Calculated properties

| crystal | method | remark | gravimetric density [g/cm^3] | Young's modulus E [GPa] | ⟨CN⟩ | formation energy E_f [eV per atom] |
|---|---|---|---|---|---|---|
| a-Sb–Te (20 at.% Sb and 80 at.% Te) | r²SCAN+rVV10 | a learned potential made the glass | 5.850 | 19.750 | 2.508 | 0.059 |